Task: estimate the PBEsol result for cubic Nb (Im-3m).
Answer: linear CTE α$_{avg}$ (300 K) 7.405 ×10⁻⁶ K⁻¹, macroscopic Grüneisen parameter at room temperature 1.711, heat capacity at constant pressure (300 K) 25.09 J/(mol K) and S at 298.15 K 35.54 J/(mol K)
In the lab, it shows a linear thermal expansion coefficient of 7.2 10⁻⁶/K (bcc, 273 to 373 K), a Grüneisen parameter of 1.68, a heat capacity of 24.6 J/(mol K) (bcc) and a standard entropy of 36.5 J/(mol K) (298 K).

Task: estimate the r2SCAN, harmonic result for tetragonal BaMg$_2$P$_2$ (I4/mmm) (element: Ba).
Answer: upper edge divided by lower edge of the lowest-frequency gap in the r2SCAN phonon spectrum (set to 1 without a gap) 1, zero-point energy (r2SCAN) 39.0 meV/atom, r²SCAN-calculated S$_{vib}$ at 298 K 152.5 J/(mol K), r2SCAN Ba-projected mean phonon frequency ⟨ω⟩ 62 cm-1, barium mean force constant ⟨F⟩ calculated with r2SCAN 36 N/m and one-dimensional root-mean-square displacement of barium at 0 K from r2SCAN 0.0475 angstrom

Task: estimate the PBEsol result for cubic ordered Hf$_{0.25}$Ti$_{0.75}$C (Pm-3m).
Answer: linear CTE α$_{avg}$ (300 K) 5.843 ×10⁻⁶ K⁻¹, macroscopic Grüneisen parameter at room temperature 1.628, heat capacity at constant pressure (300 K) 35.80 J/(mol K) and S at 298.15 K 28.48 J/(mol K)

Q: What does PET-OMAD-S (machine-learned potential) give for SrSi (Cmcm)?
A: The lowest optical-branch frequency at the BZ center (negative for an imaginary mode) is 103.8 cm-1, the linear CTE α$_{avg}$ (300 K) is 16.82 ×10⁻⁶ K⁻¹, the macroscopic Grüneisen parameter at room temperature is 1.479, the heat capacity at constant pressure (300 K) is 47.90 J/(mol K) and the S at 298.15 K is 68.68 J/(mol K).

Task: estimate the a learned potential, harmonic, at constant volume, on a structure that the potential relaxed and DFT didn't result for SnSiF6 (P3).
Answer: harmonic heat capacity at 298 K by a learned potential 153.6 J/(mol K)

Task: estimate the r2SCAN, harmonic, at constant volume result for cubic ordered BaHf$_{0.5}$Ti$_{0.5}$O$_3$ (Fm-3m).
Answer: constant-volume heat capacity at 298 K (r2SCAN, harmonic approximation) 102.5 J/(mol K)

Q: What does PBEsol, harmonic give for SnMo$_6$S$_8$ Chevrel phase?
A: The ratio of upper to lower edge frequency of the lowest phonon band gap (PBEsol, 1 if no gap) is 1.09, the phonon zero-point energy (ZPE) with the PBEsol functional is 43.7 meV/atom and the vibrational entropy at 298 K (PBEsol) is 411 J/(mol K).

Q: What does PBEsol, harmonic give for fluorite-type ScH$_2$ (element: H)?
A: The ratio of upper to lower edge frequency of the lowest phonon band gap (PBEsol, 1 if no gap) is 3.13, the phonon zero-point energy (ZPE) with the PBEsol functional is 151.2 meV/atom, the vibrational entropy at 298 K (PBEsol) is 27.9 J/(mol K), the vibrational heat capacity at 298 K from PBEsol harmonic phonon calculations is 29.7 J/(mol K), the normalized first moment of the H partial phonon DOS (PBEsol) is 1109 cm-1 and the 1D u$_{rms}$ (H, 298 K, PBEsol) is 0.132 angstrom.

Q: What does PET-OMAD-S (machine-learned potential) give for rock-salt PbSe?
A: The linear CTE α$_{avg}$ (300 K) is 21.99 ×10⁻⁶ K⁻¹, the macroscopic Grüneisen parameter at room temperature is 2.191, the heat capacity at constant pressure (300 K) is 51.36 J/(mol K) and the S at 298.15 K is 105.34 J/(mol K).
As measured, PbSe (Fm-3m) has a linear thermal expansion coefficient of 20 10⁻⁶/K (clausthalite, 298 K), a Grüneisen parameter of 1.65 (NaCl type), a heat capacity of 50.2 J/(mol K) (cubic, 298 K) and a standard entropy of 24.5 cal/(mol K) (NaCl type, 298 K).

Task: estimate the PBEsol, harmonic result for tetragonal HfAu$_4$ (I4/m) (element: Au).
Answer: ratio of upper to lower edge frequency of the lowest phonon band gap (PBEsol, 1 if no gap) 1, phonon zero-point energy (ZPE) with the PBEsol functional 18.8 meV/atom, vibrational entropy at 298 K (PBEsol) 223.0 J/(mol K), normalized first moment of the Au partial phonon DOS (PBEsol) 97 cm-1, Au-sublattice mean force constant with the PBEsol functional 121 N/m and 1D u$_{rms}$ (Au, 0 K, PBEsol) 0.0318 angstrom

Q: What does PET-MAD, harmonic (on a structure that the potential relaxed and DFT didn't) give for tetragonal LiPdH$_2$ (P4/mmm)?
A: The upper-to-lower edge frequency ratio of the lowest phonon band gap (machine-learning potential, 1 if no gap) is 1.89, the ZPE (MLIP) is 102.4 meV/atom, the vibrational entropy at 298 K from a machine-learning potential is 70.8 J/(mol K) and the harmonic heat capacity at 298 K by a learned potential is 64.8 J/(mol K).

Task: estimate the PBEsol result for L12 LiAu$_3$.
Answer: lowest optical-branch frequency at the BZ center (negative for an imaginary mode) 93.40 cm-1, linear CTE α$_{avg}$ (300 K) 14.55 ×10⁻⁶ K⁻¹, macroscopic Grüneisen parameter at room temperature 2.290, heat capacity at constant pressure (300 K) 97.56 J/(mol K) and S at 298.15 K 154.72 J/(mol K)